## PdSn4 (Ccce)
revPBE results
unit-cell volume: 517.5 Å³
number of formula units Z: 4
volume per atom: 25.87 Å³

## Ag2NiAu (Cmmm)
HISS results
unit-cell volume: 125.6 Å³
number of atoms in the cell: 8
volume per atom: 15.69 Å³

## pyrochlore Nd2Zr2O7
r²SCAN results
unit-cell volume (Z = 8): 1228 Å³
volume per atom: 13.96 Å³

## CrIr3 (Pm-3m)
PBEsol results
unit-cell volume: 53.88 Å³
number of formula units Z: 1
volume per atom: 13.47 Å³

## TaNb2P3 (Amm2)
r²SCAN results
unit-cell volume (12 atoms): 191.3 Å³

## MnPt7Ge2 (I4/mmm)
r²SCAN results
unit-cell volume (Z = 2): 319.2 Å³

## Na2Sr2NCl3 (R-3m)
r²SCAN results
unit-cell volume (hexagonal axes, Z = 3): 538.8 Å³

## CsCoAs3O9 (P1)
PBE+U results
unit-cell volume (Z = 2): 464.2 Å³
volume per atom: 16.58 Å³

## RbLi2Bi (Pmmn)
WC results
unit-cell volume: 246.6 Å³
number of atoms in the cell: 8
volume per atom: 30.83 Å³

## Ca2Mo3O8 (P6_3mc)
r²SCAN results
unit-cell volume (26 atoms): 326.8 Å³

## CuInSiO4 (Imma)
r²SCAN results
unit-cell volume: 308.5 Å³
number of atoms in the cell: 28

## ScLaPt2Al2 (P-3m1)
HISS results
unit-cell volume (6 atoms): 120.6 Å³

## NaAgGaBO4 (I-4)
HSE06 results
unit-cell volume (16 atoms): 175.7 Å³

## FeVF6 (P4/mmm)
r2SCAN+U results
unit-cell volume: 115.3 Å³
number of formula units Z: 1
volume per atom: 14.41 Å³

## TiVCr2N4 (Pmmm)
r²SCAN results
unit-cell volume: 73.70 Å³
number of atoms in the cell: 8

## MnNbRh2 (P4/mmm)
SevenNet-l3i5 (machine-learned potential) results
remark: doubtful: it relaxed to a cell whose proportions differ from the given one's by over 8%
unit-cell volume (12 atoms): 180.6 Å³

## TlRhF6 (R-3)
r²SCAN results
unit-cell volume (hexagonal axes, Z = 3): 324.5 Å³
volume per atom: 13.52 Å³

## TaRu3Co2 (P-6m2)
SevenNet-0 (machine-learned potential) results
unit-cell volume: 84.27 Å³
number of atoms in the cell: 6

## Pb5C3Ge2 (P3m1)
rev-vdW-DF2 results
unit-cell volume (10 atoms): 234.3 Å³

## HfZnGa2 (P4/mmm)
AM05 results
unit-cell volume: 63.52 Å³
number of formula units Z: 1
volume per atom: 15.88 Å³

## Ti2Fe (I4/mcm)
PBEsol results
unit-cell volume: 172.6 Å³
number of formula units Z: 4

## Ca2TiSnO6 (Fm-3m)
HISS results
unit-cell volume: 478.2 Å³
number of atoms in the cell: 40
volume per atom: 11.95 Å³

## HfSn2S6 (P-31m)
rVV10 results
unit-cell volume (Z = 1): 213.1 Å³

## WPtS2Se2 (C2/m)
rVV10 results
unit-cell volume: 256.0 Å³
number of atoms in the cell: 12

## Mn3Pd2Au6 (C2/m)
r²SCAN results
unit-cell volume: 378.8 Å³
number of atoms in the cell: 22

## wurtzite ZnTe
revTPSS results
unit-cell volume: 110.7 Å³
number of formula units Z: 2

## Pt5Cu (Cmmm)
r²SCAN results
unit-cell volume: 176.5 Å³
number of formula units Z: 2

## V4NiSn (P4/mcc)
PBE results
unit-cell volume (12 atoms): 179.6 Å³

## Ag2Cu2In (R-3m)
PET-OMat-S (machine-learned potential) results
unit-cell volume (hexagonal axes): 253.6 Å³
number of atoms in the cell: 15

## chalcopyrite CdGeAs2 (I-42d)
PBEsol results
unit-cell volume (16 atoms): 399.5 Å³

## Al5CuSe6S2 (R3m)
r²SCAN results
unit-cell volume (hexagonal axes, Z = 3): 840.4 Å³
volume per atom: 20.01 Å³

## ZrIBr (P2_1/m)
r2SCAN+rVV10 results
unit-cell volume (12 atoms): 349.0 Å³
volume per atom: 29.08 Å³